Formula & Symmetry & Case & measured & Theory & Result \\
\hline
MgGa$_2$HfN$_4$ & I$\bar{4}$2m & - & - & hybrid DFT (HSE06) & calculated minimum vertical gap between the valence and conduction bands 4.11 eV; calculated E$_g$^SOC 3.43 eV \\
Na$_2$AcIrH$_8$ & P$\bar{3}$m1 & - & - & hybrid DFT (HSE06) & calculated minimum vertical gap between the valence and conduction bands 3.72 eV; calculated E$_g$^SOC 3.30 eV; calculated lowest direct energy gap with spin–orbit effects 3.64 eV \\
Ba$_2$CdAs$_2$ & Cmc2$_1$ & - & - & hybrid DFT (HSE06) & calculated minimum vertical gap between the valence and conduction bands 1.07 eV; calculated E$_g$^SOC 1.03 eV \\
Rb$_2$Tl$_2$PbO$_6$ & C2/m & - & - & hybrid DFT (HSE06) & calculated minimum vertical gap between the valence and conduction bands 2.17 eV \\
ordered K$_{0.5}$Li$_{1.5}$O & P2$_1$/c & - & - & hybrid DFT (HSE06) & calculated minimum vertical gap between the valence and conduction bands 4.79 eV; calculated E$_g$^SOC 4.79 eV \\
C$_4$H$_4$F$_3$LiO$_6$S & P2$_1$/c & - & - & hybrid DFT (HSE06) & calculated minimum vertical gap between the valence and conduction bands 8.05 eV; calculated E$_g$^SOC 8.05 eV \\
K3IrF7 & Cm & - & - & DFT (r2SCAN) & calculated minimum vertical gap between the valence and conduction bands 0.65 eV \\
RbCu$_2$(SO$_4$)$_2$(OH)·H$_2$O & Cm & - & - & hybrid DFT (HSE06) & calculated minimum vertical gap between the valence and conduction bands 4.14 eV \\
Li$_3$Mn$_2$(HP$_2$O$_7$)(P$_2$O$_7$) & P1 & - & - & hybrid DFT (HSE06) & calculated minimum vertical gap between the valence and conduction bands 5.48 eV \\
chromium thiophosphate (CrPS$_4$) & C2/m & - & CrPS4 (C2): optical gap = 2.0 eV (few-layer flake, absorption edge from linear fit, differential reflectance) & hybrid DFT (HSE06) & calculated minimum vertical gap between the valence and conduction bands 0.71 eV \\
BaO3 & Aea2 & - & - & hybrid DFT (HSE06) & calculated minimum vertical gap between the valence and conduction bands 4.29 eV; density 4.53 g/cc; decomposition energy ΔE$_d$ (compound minus competing phases) 88 meV per atom \\
Hf0.481Ti0.519Se2 & P-3m1 & random alloy & - & hybrid DFT (HSE06) & calculated minimum vertical gap between the valence and conduction bands 1.15 eV \\